{"formula": "GaPdMgSc", "sg": "F-43m, cubic", "xc": "DFT-r2SCAN", "energy above the ground-state hull [meV per atom]": 45, "cohesive energy [eV atom⁻¹]": 3.83, "D(E_F) [per eV per atom]": 0.51, "γ_band [mJ/(mol K²)]": 4.80, "crystallographic density D_x [g/cc]": 5.85}
{"formula": "CuSr2O3", "sg": "Immm, orthorhombic", "case": "+2% equibiaxial strain in (010)", "xc": "PBEsol+DMFT", "Sommerfeld coefficient γ [mJ/(mol K²)]": 3.090}
{"formula": "Zn3Ti", "sg": "P4/mmm, tetragonal", "xc": "PBEsol+DMFT", "Sommerfeld coefficient γ [mJ/(mol K²)]": 7.724}
{"formula": "HfBi2F11", "sg": "Ibam, orthorhombic", "xc": "DFT-r2SCAN", "energy above the ground-state hull [meV per atom]": 85, "cohesive energy [eV atom⁻¹]": 4.38, "D(E_F) [per eV per atom]": 0.22, "γ_band [mJ/(mol K²)]": 7.3, "crystallographic density D_x [g/cc]": 6.13, "formation energy per atom including spin-orbit coupling [eV atom⁻¹]": -2.816}